{"compound": "Cm2S3", "space_group": "Pnma, No. 62", "method": "r2SCAN", "mh* along c [m_0]": 0.57, "m*h,a [m_0]": 1.2, "effective hole mass parallel to b [m_0]": 1.7}
{"compound": "cesium lead manganese chloride (CsPbMnCl6)", "space_group": "P1, No. 1", "method": "r²SCAN+U+rVV10", "hole eff. mass (9° from ab-plane normal) [m_0]": 1.0, "effective hole mass along a direction 9 degrees from the crystallographic b axis [m_0]": 9.2}
{"compound": "Ag2As2O7", "space_group": "C2/c, No. 15", "method": "r2SCAN", "mh* along c [m_0]": 1.5, "effective hole mass parallel to b [m_0]": 4.9}
{"compound": "strontium manganese palladium oxide (Sr2MnPdO6)", "space_group": "R-3, No. 148", "method": "r²SCAN+U", "ab-plane hole mass [m_0]": 2.5, "mh* along c [m_0]": 3.3}
{"compound": "indium aluminum chromium sulfide (InAl2CrS6)", "space_group": "C2/c, No. 15", "method": "r2SCAN", "hole effective mass at 17° from the a axis [m_0]": 1.4, "effective hole mass parallel to b [m_0]": 1.7, "hole eff. mass (17° from ab-plane normal) [m_0]": 4.8}
{"compound": "rubidium thallium manganese chloride (Rb3Tl3MnCl8)", "space_group": "R-3m, No. 166", "method": "r²SCAN+U+rVV10", "ab-plane hole mass [m_0]": 21, "mh* along c [m_0]": 6.6}
{"compound": "ZnAl2Cl8", "space_group": "C2/m", "method": "r²SCAN+rVV10", "effective hole mass parallel to b [m_0]": 2.1, "hole mass 9° off the c-axis [m_0]": 5.3, "m* of holes at 9° from the normal to (100) [m_0]": 20}
{"compound": "(NH4)2Zn5(HPO3)6·4H2O", "space_group": "P-1, No. 2", "method": "r²SCAN+rVV10", "effective mass of holes at 17° to the ac-plane normal [m_0]": 9.6, "hole mass 9° off the c-axis [m_0]": 16}
{"compound": "C24H16Cu4N30", "space_group": "P-1", "method": "r²SCAN+rVV10", "hole effective mass at 4° from the a axis [m_0]": 14, "hole eff. mass (8° from ab-plane normal) [m_0]": 49}
{"compound": "SrMn3(PO4)3", "space_group": "Imma", "method": "r²SCAN+U", "mh* along c [m_0]": 4.6, "m*h,a [m_0]": 7.2}
{"compound": "mercury titanium vanadium iodide (HgTiVI6)", "space_group": "P312, No. 149", "method": "r²SCAN+U+rVV10", "ab-plane hole mass [m_0]": 0.48, "mh* along c [m_0]": 0.33}
{"compound": "ordered Na0.5Li0.5Te0.5Se1.5", "space_group": "P2_1/m, No. 11", "method": "r²SCAN+rVV10", "effective hole mass parallel to b [m_0]": 0.64, "hole eff. mass (18° from ab-plane normal) [m_0]": 1.2, "hole effective mass at 18° from the a axis [m_0]": 5.7}
{"compound": "Au3PoO6", "space_group": "C2/m, No. 12", "method": "r2SCAN", "effective hole mass parallel to b [m_0]": 0.32, "mh* at 19° from [101] [m_0]": 0.79, "mh* at 21° from [10−1] [m_0]": 4.9}
{"compound": "C18H13BrSe", "space_group": "P-1, No. 2", "method": "r²SCAN+rVV10", "mh* at 19° from [1−1−1] [m_0]": 10, "m* of holes at 19° from the normal to (100) [m_0]": 32, "mh* at 12° from [1−11] [m_0]": 39}
{"compound": "sodium gallium fluoride (Na3GaF6)", "space_group": "P2_1/c, No. 14", "method": "r2SCAN", "hole eff. mass (5° from ab-plane normal) [m_0]": 16}
{"compound": "ordered CaHf0.5Zr0.5O3", "space_group": "P2_1/c, No. 14", "method": "r2SCAN", "mh* (⊥ ab plane) [m_0]": 0.86, "m*h,a [m_0]": 4.0, "effective hole mass parallel to b [m_0]": 4.9}